Calculated properties

[r2SCAN+rVV10] SnIn2CaCl6 (space group R3, No. 146): In 5s PDOS per atom integrated over occupied states = 1.9, mean energy of the filled indium 5s states measured from the valence band edge = -1.92 eV, In 5p PDOS per atom integrated over occupied states = 0.8, Sn 5s PDOS per atom integrated over occupied states = 1.9, mean energy of the filled tin 5s states measured from the valence band edge = -4.56 eV, Sn 5p PDOS per atom integrated over occupied states = 1.3
[r2SCAN shifted to the HSE06 gap] FeVLiSi (space group F-43m, No. 216): n∞ = 4.89, optical dielectric constant = 23.9, n at 589 nm = 7.27, threshold energy for direct absorption of 1 per micrometer = 1.77 eV, calculated absorption edge offset above Eg = 0.59 eV, threshold energy for direct absorption of 10 per micrometer = 1.88 eV
[r2SCAN+rVV10 with HSE06 band edges] V2O3(SeO3)2 (space group P21/c), interstitial Li, in the growth that favours it most (remark: further charges may be stable): E_form (EF at midgap) = -0.66 eV
[GGA-PBEsol] Ni5B2 (space group C2/c, No. 15), (110)-oriented surface, without spin polarization: surface energy σ = 2.8 J/m2
[mBEEF] Ga2Se3S2 (space group Cm, No. 8) (remark: doubtful: it includes the strain energy of another functional's geometry): E_form = -0.3 eV atom⁻¹
[r²SCAN] Ti4ON (space group Cmmm, No. 65): magnetic moment per atom = 0.0 μB/atom
[r²SCAN] Pt2IrRh (space group R3m, No. 160): density of states at the Fermi energy = 1.44 per eV per atom
[r²SCAN] Al substituting for Ge at the NiGe(212)/Ge(001) interface, sheet concentration of 1.55×10¹⁴ atoms/cm² (remark: the contact is strongly strained; an idealized interface; this method failed its lab check): energy of segregation from the germanium interior to the interface = -0.93 eV, dopant energy at the interface relative to that in bulk NiGe = -0.19 eV, transfer energy from bulk Ge to bulk NiGe = -0.74 eV
[r²SCAN] ThCe2S5 (space group Pnma, No. 62): crystal density = 5.83 g/cm^3
[GGA-PBEsol] Pt5Co2Fe (space group Imma, No. 74): E_form = -0.1 eV atom⁻¹
[r²SCAN] spinel zinc indate (space group Fd-3m, No. 227): static dielectric constant = 10
[r²SCAN] Ir8W (space group I4/mmm, No. 139): shear modulus G = 231 GPa, E-modulus = 575 GPa, Poisson's ratio = 0.24, crystal density = 22.1 g/cm^3, bulk modulus of elasticity = 372 GPa, universal elastic anisotropy (AU) = 0.23